Zn₁₆MgSc₂ (space group R3m)
functional: r2SCAN
colour CIELAB (L*): 82
colour CIELAB (a*): 0.00
colour CIELAB (b*): -4
colour CIELAB (C*): 4

SnPt₃Ti₃Si₂ (space group Imm2)
functional: PBEsol
lowest optical phonon at the zone centre (negative if imaginary): 99.18 cm⁻¹